DFT results

formula  space group  functional  remark  result
Cr6AlSi  P4/mmm  r²SCAN+rVV10  doubtful  conventional cell volume 100.8 Å³; number of formula units Z 1
chalcopyrite lithium aluminum ditelluride  -  DFT-r2SCAN  -  conventional cell volume 482.7 Å³; number of atoms in the cell 16
Pb4S2TeSe  Pm  DFT (LDA)  -  conventional cell volume 221.6 Å³; number of formula units Z 1; volume per atom 27.70 Å³
monoclinic CoSBr  #12  rev-vdW-DF2  -  conventional cell volume (Z = 4) 228.7 Å³; volume per atom 19.06 Å³
RbIn3Ga2O8  R-3m  DFT-r2SCAN  -  conventional cell volume (hexagonal axes) 530.0 Å³; number of formula units Z 3
InSn2Te2Se  Imm2  DFT-r2SCAN  -  conventional cell volume (Z = 2) 365.4 Å³
monoclinic tantalum(III) chloride  #12  DFT-PBEsol  -  conventional cell volume (Z = 4) 390.1 Å³
Zr4RuNi  P4/mmm  DFT-PBEsol  -  conventional cell volume (6 atoms) 109.3 Å³